First-principles data

- SmCrTeO<sub>6</sub> (#163), transition: Néel: HSE06 fit to orders Curie–Weiss temperature Θ<sub>CW</sub> from a spin-model fit to HSE06 energies of magnetic orders -23 K